Computed values

Calculations on TiSb2(112) deposited on RbSmS2(10-14) with r2SCAN+rVV10 yield a d_min (film–substrate) of 2.41 Å and an interfacial dipole of 1.10 eV. With r2SCAN+rVV10, we obtain for TiW(100) [bcc (100)] deposited on hexagonal CdSe(10-10) a d_min (film–substrate) of 2.53 Å and an interfacial dipole of -1.00 eV. With r2SCAN+rVV10, we obtain for cubic NbN(100) deposited on Li2O(111) a d_min (film–substrate) of 2.02 Å and an interfacial dipole of 1.57 eV. With r2SCAN+rVV10, we obtain for Sc4C3(110) deposited on cubic HfO2(110) a d_min (film–substrate) of 1.98 Å.